According to r2SCAN, GeO2Zn (Pca21, No. 29) has a volume of the unit cell (Z = 4) of 229.1 Å³ and a volume per atom of 14.32 Å³.
According to HSE06+D3, C5H10N2O7P2 (P-1) has a volume of the unit cell of 463.1 Å³ and a number of atoms in the cell of 52.
At the r2SCAN level, YCu2Sn2 (P4/nmm) shows a cell volume V (Z = 2) of 202.6 Å³.
According to CAM-B3LYP, Cd3Mg3Se5Te (P3m1, No. 156) has a unit cell volume (12 atoms) of 344.4 Å³.
According to r2SCAN+D3(BJ), 1T-S2Ta has a unit cell volume (Z = 1) of 58.03 Å³.
According to PBEsol, SrPdAuAg (I-4m2) has a volume of the unit cell of 157.9 Å³, a number of atoms in the cell of 8 and a volume per atom of 19.73 Å³.
At the r2SCAN level, Br2CaCs2I2 (I4/mmm, No. 139) shows a unit cell volume of 629.1 Å³, a number of atoms in the cell of 14 and a volume per atom of 44.93 Å³.
At the r2SCAN level, AuSn2 (I4/mcm, No. 140) shows a unit-cell volume (12 atoms) of 287.4 Å³.
At the r2SCAN level, BaLaNiRuO6 (I-4) shows a volume of the unit cell (20 atoms) of 250.1 Å³.
According to r2SCAN+rVV10, AsSbTe3 (P31c, No. 159) has a conventional cell volume (Z = 14) of 2221 Å³.
At the LDA level, Se (Cmcm) shows a cell volume of 217.3 Å³ and a number of atoms in the cell of 8.
At the optB88-vdW level, NNbO (I41md, No. 109) shows a volume of the unit cell (12 atoms) of 161.2 Å³.